As2CaLi4 [C2/m, #12] / r2SCAN / unit-cell volume: 250.2 Å³ / number of formula units Z: 2
BaP2Pd2 [I4/mmm, #139] / MACE-MPA-0 (machine-learned potential) / conventional cell volume: 214.4 Å³ / number of formula units Z: 2
C2In3 [Pmmm, #47] / r2SCAN / unit cell volume: 490.0 Å³ / number of atoms in the cell: 25
Co2TiZr [Fm-3m, #225] / r2SCAN / cell volume: 239.6 Å³ / number of atoms in the cell: 16 / volume per atom: 14.97 Å³
Au3Co2Cu5Fe2 [Cm, #8] / PBEsol / volume of the unit cell (24 atoms): 306.5 Å³
Au4La [I4/mmm, #139] / HSE06 / unit cell volume: 218.0 Å³ / number of formula units Z: 2
AsLuPd [Pnma, #62] / r2SCAN / cell volume (12 atoms): 219.8 Å³
LiAlRe2O8 [Cmmm] / r2SCAN / unit cell volume: 244.3 Å³ / number of formula units Z: 2
ReV3 [Cmmm, #65] / HSE06 / conventional cell volume: 106.2 Å³ / number of atoms in the cell: 8
lithium cadmium borate [P-1, #2] / rev-vdW-DF2 / unit cell volume: 133.3 Å³ / number of formula units Z: 2
Ga4PSb3 [P3m1] / r2SCAN / unit cell volume: 213.0 Å³ / number of formula units Z: 1
Ba16LaCu7NpTe7O48 [Cmmm] / r2SCAN / volume of the unit cell (Z = 2): 2275 Å³
tin selenohypodiphosphate [P21/c, #14] / revPBE+D3 / volume of the conventional unit cell (20 atoms): 478.0 Å³ / volume per atom: 23.90 Å³
CsIO3 [Pmn21] / PET-OMat-S (machine-learned potential) / cell volume V: 219.2 Å³ / number of atoms in the cell: 10
Cl6CsHoPb [P312, #149] / r2SCAN+rVV10 / unit-cell volume: 327.8 Å³ / number of atoms in the cell: 9
Ga4SeTe3 [Pm, #6] / r2SCAN+D3(BJ) / unit-cell volume: 231.1 Å³ / number of atoms in the cell: 8